Calculated properties

Compound; Symmetry; Method; Distance to the convex hull [meV per atom]; Atomization energy per atom [eV per atom]; ρ_calc [g cm⁻³]
monoclinic K3CuZn2F9; C2/m; r²SCAN; 13; 3.83; 4.04
orthorhombic Na2AgTiF8; Cmmm; r²SCAN; 37; 4.29; 3.53